compound, symmetry, functional, remark, result
Th3P4, I-43d, DFT-r2SCAN, -, maximum phonon frequency 307 cm⁻¹; mean phonon frequency 181 cm⁻¹; Θ_D from the first moment of the phonon DOS 347 K; width of the widest forbidden frequency range between phonon bands 66 cm⁻¹; zero-point energy 33.6 meV atom⁻¹; c_V(298 K) 0.198 J/(g K)
HfAu2, I4/mmm, DFT-r2SCAN, -, maximum phonon frequency 163 cm⁻¹; mean phonon frequency 101 cm⁻¹; Θ_D from the first moment of the phonon DOS 193 K; width of the widest forbidden frequency range between phonon bands 0 cm⁻¹; zero-point energy 18.7 meV atom⁻¹; c_V(298 K) 0.128 J/(g K)
Ni2P2Se3S3, "P1, #1", r²SCAN+rVV10, -, maximum phonon frequency 567 cm⁻¹; highest longitudinal-optic mode frequency at the Brillouin zone centre 565 cm⁻¹; mean phonon frequency 231 cm⁻¹; Θ_D from the first moment of the phonon DOS 442 K; width of the widest forbidden frequency range between phonon bands 87 cm⁻¹; zero-point energy 42.9 meV atom⁻¹
NiAs-type CrSe, -, DFT-r2SCAN, -, maximum phonon frequency 245 cm⁻¹; mean phonon frequency 143 cm⁻¹; Θ_D from the first moment of the phonon DOS 274 K; width of the widest forbidden frequency range between phonon bands 0 cm⁻¹; zero-point energy 26.5 meV atom⁻¹; c_V(298 K) 0.365 J/(g K)
In3Cs, "I-4m2, #119", DFT-r2SCAN, -, maximum phonon frequency 193 cm⁻¹; highest longitudinal-optic mode frequency at the Brillouin zone centre 193 cm⁻¹; mean phonon frequency 81 cm⁻¹; Θ_D from the first moment of the phonon DOS 155 K; width of the widest forbidden frequency range between phonon bands 15 cm⁻¹; zero-point energy 15.0 meV atom⁻¹
Al2Y6SiS14, "P3, #143", DFT-r2SCAN, -, maximum phonon frequency 555 cm⁻¹; highest longitudinal-optic mode frequency at the Brillouin zone centre 551 cm⁻¹; mean phonon frequency 230 cm⁻¹; Θ_D from the first moment of the phonon DOS 441 K; width of the widest forbidden frequency range between phonon bands 39 cm⁻¹; zero-point energy 42.8 meV atom⁻¹
CsPaF6, R-3, DFT-r2SCAN, -, maximum phonon frequency 595 cm⁻¹; mean phonon frequency 207 cm⁻¹; Θ_D from the first moment of the phonon DOS 398 K; width of the widest forbidden frequency range between phonon bands 230 cm⁻¹; zero-point energy 38.5 meV atom⁻¹; c_V(298 K) 0.370 J/(g K)
SrRh(PO4)2, C2/m, DFT-r2SCAN, "has imaginary modes; may be too low, without LO-TO splitting", maximum phonon frequency 1169 cm⁻¹
Ru2BiLaO7, "Imma, #74", DFT-r2SCAN, "has imaginary modes; may be too low, without LO-TO splitting", maximum phonon frequency 641 cm⁻¹
SmKTe2, "R-3m, #166", r²SCAN+rVV10, -, maximum phonon frequency 170 cm⁻¹; highest longitudinal-optic mode frequency at the Brillouin zone centre 170 cm⁻¹; mean phonon frequency 100 cm⁻¹; Θ_D from the first moment of the phonon DOS 191 K; width of the widest forbidden frequency range between phonon bands 0 cm⁻¹; zero-point energy 18.5 meV atom⁻¹
AuCs3Ge4, "Pmmn, #59", DFT-r2SCAN, -, maximum phonon frequency 265 cm⁻¹; mean phonon frequency 98 cm⁻¹; Θ_D from the first moment of the phonon DOS 187 K; width of the widest forbidden frequency range between phonon bands 58 cm⁻¹; zero-point energy 18.2 meV atom⁻¹; c_V(298 K) 0.219 J/(g K)
Ca2ScWO6, P21/c, r²SCAN+U, -, maximum phonon frequency 806 cm⁻¹; mean phonon frequency 336 cm⁻¹; Θ_D from the first moment of the phonon DOS 646 K; width of the widest forbidden frequency range between phonon bands 110 cm⁻¹; zero-point energy 62.6 meV atom⁻¹; c_V(298 K) 0.486 J/(g K)
chalcopyrite ZnGeN2, -, DFT-r2SCAN, -, maximum phonon frequency 819 cm⁻¹; highest longitudinal-optic mode frequency at the Brillouin zone centre 819 cm⁻¹; mean phonon frequency 416 cm⁻¹; Θ_D from the first moment of the phonon DOS 799 K; width of the widest forbidden frequency range between phonon bands 102 cm⁻¹; zero-point energy 77.4 meV atom⁻¹
SnCrKS4, "Pm, #6", DFT-r2SCAN, -, maximum phonon frequency 365 cm⁻¹; mean phonon frequency 209 cm⁻¹; Θ_D from the first moment of the phonon DOS 401 K; width of the widest forbidden frequency range between phonon bands 0 cm⁻¹; zero-point energy 38.9 meV atom⁻¹; c_V(298 K) 0.469 J/(g K)
CdZnSi2P4, I-4, DFT-r2SCAN, -, maximum phonon frequency 508 cm⁻¹; highest longitudinal-optic mode frequency at the Brillouin zone centre 508 cm⁻¹; mean phonon frequency 275 cm⁻¹; Θ_D from the first moment of the phonon DOS 528 K; width of the widest forbidden frequency range between phonon bands 51 cm⁻¹; zero-point energy 51.2 meV atom⁻¹
In3P2O8, "I-43d, #220", DFT-r2SCAN, -, maximum phonon frequency 1113 cm⁻¹; highest longitudinal-optic mode frequency at the Brillouin zone centre 1113 cm⁻¹; mean phonon frequency 430 cm⁻¹; Θ_D from the first moment of the phonon DOS 825 K; width of the widest forbidden frequency range between phonon bands 295 cm⁻¹; zero-point energy 80.0 meV atom⁻¹